ZrO2 with a largely disordered Al3Pt metal gate, with 7 interfacial O atoms per nm² by r2SCAN with HSE06 band edges (remark: a learned potential made the glass; doubtful) -> p-SBH 4.394 eV
ZrO2 with an Al3Tc metal gate by r2SCAN with HSE06 band edges (remark: a learned potential made the glass; doubtful) -> p-SBH 4.24 eV